Simulation summary

DFT-PBEsol run on RhKSe₂(11-20) slab [R3m, #160], 9.6 Å film finished: surface EA = 3.49 eV